Crystal  Symmetry  Method  Remark  Result
EuRb<sub>3</sub>F<sub>7</sub>  Cm  r2SCAN shifted to the HSE06 gap  -  calculated onset energy in excess of the band gap E<sub>g</sub> 0.03 eV; absorption threshold for vertical transitions at α = 10 μm⁻¹ 1.51 eV; direct contribution to the absorption coefficient at 589 nm 4.7 per μm; limiting efficiency of a 0.5-micrometre-thick solar cell based on the direct absorption spectrum 29.3 %
FeAg<sub>2</sub>GeS<sub>4</sub>  I-42m  r2SCAN shifted to the HSE06 gap  -  calculated onset energy in excess of the band gap E<sub>g</sub> 0.00 eV; absorption threshold for vertical transitions at α = 10 μm⁻¹ 2.72 eV; direct contribution to the absorption coefficient at 589 nm 0.00 per μm; limiting efficiency of a 0.5-micrometre-thick solar cell based on the direct absorption spectrum 18.9 %
Dy<sub>2</sub>PrK<sub>3</sub>Te<sub>6</sub>  C2/m  r2SCAN+rVV10 shifted to the HSE06 gap  4f levels left out  calculated onset energy in excess of the band gap E<sub>g</sub> 0.87 eV; absorption threshold for vertical transitions at α = 10 μm⁻¹ 2.88 eV; direct contribution to the absorption coefficient at 589 nm 0.00 per μm; limiting efficiency of a 0.5-micrometre-thick solar cell based on the direct absorption spectrum 5.1 %
V<sub>2</sub>PuRbO<sub>8</sub>  C2/m  r2SCAN shifted to the HSE06 gap  -  calculated onset energy in excess of the band gap E<sub>g</sub> 0.19 eV; absorption threshold for vertical transitions at α = 10 μm⁻¹ 3.98 eV; direct contribution to the absorption coefficient at 589 nm 0.00 per μm; limiting efficiency of a 0.5-micrometre-thick solar cell based on the direct absorption spectrum 6.4 %
PbRa<sub>3</sub>S<sub>4</sub>  Pmmm  r2SCAN shifted to the HSE06 gap + SOC  -  calculated onset energy in excess of the band gap E<sub>g</sub> 0.10 eV; absorption threshold for vertical transitions at α = 10 μm⁻¹ 2.49 eV; direct contribution to the absorption coefficient at 589 nm 0.00 per μm; limiting efficiency of a 0.5-micrometre-thick solar cell based on the direct absorption spectrum 15.6 %
Ca5Sb2Te2  Cmce  r2SCAN+rVV10 shifted to the HSE06 gap  -  calculated onset energy in excess of the band gap E<sub>g</sub> 0.47 eV; absorption threshold for vertical transitions at α = 10 μm⁻¹ 1.93 eV; direct contribution to the absorption coefficient at 589 nm 17 per μm; limiting efficiency of a 0.5-micrometre-thick solar cell based on the direct absorption spectrum 22.4 %
BeP<sub>2</sub>  P4<sub>1</sub>2<sub>1</sub>2  r2SCAN shifted to the HSE06 gap  -  calculated onset energy in excess of the band gap E<sub>g</sub> 0.57 eV; absorption threshold for vertical transitions at α = 10 μm⁻¹ 3.38 eV; direct contribution to the absorption coefficient at 589 nm 0.00 per μm; limiting efficiency of a 0.5-micrometre-thick solar cell based on the direct absorption spectrum 8.2 %
AgSbOSe  P4/nmm  r2SCAN shifted to the HSE06 gap  -  calculated onset energy in excess of the band gap E<sub>g</sub> 0.71 eV; absorption threshold for vertical transitions at α = 10 μm⁻¹ 1.72 eV; direct contribution to the absorption coefficient at 589 nm 18 per μm; limiting efficiency of a 0.5-micrometre-thick solar cell based on the direct absorption spectrum 11.7 %
NaRbCsP  P-3m1  r2SCAN+rVV10 shifted to the HSE06 gap  -  calculated onset energy in excess of the band gap E<sub>g</sub> 0.25 eV; absorption threshold for vertical transitions at α = 10 μm⁻¹ 1.95 eV; direct contribution to the absorption coefficient at 589 nm 33 per μm; limiting efficiency of a 0.5-micrometre-thick solar cell based on the direct absorption spectrum 24.8 %
MoSe<sub>2</sub>Cl<sub>12</sub>  Fdd2  r2SCAN+U+rVV10 shifted to the HSE06 gap  -  calculated onset energy in excess of the band gap E<sub>g</sub> 0.87 eV; absorption threshold for vertical transitions at α = 10 μm⁻¹ 2.95 eV; direct contribution to the absorption coefficient at 589 nm 0.00 per μm; limiting efficiency of a 0.5-micrometre-thick solar cell based on the direct absorption spectrum 13.0 %
InTe  R-3m  r2SCAN+rVV10 shifted to the HSE06 gap  -  calculated onset energy in excess of the band gap E<sub>g</sub> 0.24 eV; absorption threshold for vertical transitions at α = 10 μm⁻¹ 2.42 eV; direct contribution to the absorption coefficient at 589 nm 3.2 per μm; limiting efficiency of a 0.5-micrometre-thick solar cell based on the direct absorption spectrum 23.8 %
Cs2CuMnBr6  P4/nmm  r2SCAN+U+rVV10 shifted to the HSE06 gap  -  calculated onset energy in excess of the band gap E<sub>g</sub> 0.17 eV; absorption threshold for vertical transitions at α = 10 μm⁻¹ 1.43 eV; direct contribution to the absorption coefficient at 589 nm 26 per μm; limiting efficiency of a 0.5-micrometre-thick solar cell based on the direct absorption spectrum 27.9 %
Co<sub>5</sub>Ba<sub>6</sub>O<sub>15</sub>  P1  r2SCAN+U shifted to the HSE06 gap  -  calculated onset energy in excess of the band gap E<sub>g</sub> 0.20 eV; absorption threshold for vertical transitions at α = 10 μm⁻¹ 2.83 eV; direct contribution to the absorption coefficient at 589 nm 0.00 per μm; limiting efficiency of a 0.5-micrometre-thick solar cell based on the direct absorption spectrum 8.6 %
Cu<sub>3</sub>YS<sub>3</sub>  P-31m  r2SCAN shifted to the HSE06 gap  -  calculated onset energy in excess of the band gap E<sub>g</sub> 0.46 eV; absorption threshold for vertical transitions at α = 10 μm⁻¹ 2.89 eV; direct contribution to the absorption coefficient at 589 nm 0.00 per μm; limiting efficiency of a 0.5-micrometre-thick solar cell based on the direct absorption spectrum 7.8 %
C<sub>22</sub>H<sub>24</sub>N<sub>2</sub>O<sub>8</sub>  P-1  r2SCAN+rVV10 shifted to the HSE06 gap  -  calculated onset energy in excess of the band gap E<sub>g</sub> 0.00 eV; absorption threshold for vertical transitions at α = 10 μm⁻¹ 2.75 eV; direct contribution to the absorption coefficient at 589 nm 0.00 per μm; limiting efficiency of a 0.5-micrometre-thick solar cell based on the direct absorption spectrum 7.7 %
BiY<sub>6</sub>O<sub>12</sub>  R-3  r2SCAN shifted to the HSE06 gap  -  calculated onset energy in excess of the band gap E<sub>g</sub> 0.00 eV; absorption threshold for vertical transitions at α = 10 μm⁻¹ 1.70 eV; limiting efficiency of a 0.5-micrometre-thick solar cell based on the direct absorption spectrum 31.4 %